DFT results

Compound & Space group & Functional & Result \\
\hline
orthorhombic IrNi$_{2}$Mg & Cmmm & r2SCAN & interband contribution to ε$_{2}$ at 3 eV 11; interband contribution to ε$_{2}$ at 5 eV 5.8 \\
rhombohedral VSTe & R-3m & r²SCAN+D3(BJ) & lowest zone-center optical phonon frequency (negative if imaginary) 27.11 cm⁻¹ \\
rhombohedral Zr$_{2}$PS & R3m & r2SCAN & B$_{0}$ 130 GPa \\
InMoF6 & Fm-3m & r²SCAN+U & magnetisation μ$_{0M}$ 0.25 T \\